Computed values

Ba2Pd(AsO4)2 in C2/m, (10-1) surface, ending in O over O by DFT-r2SCAN -> occupied surface-state energy relative to the VBM 0.64 eV, E_CBM − E_SS (lowest unoccupied surface state) 0.13 eV, direction-averaged surface stress (tensile positive) -0.2 N/m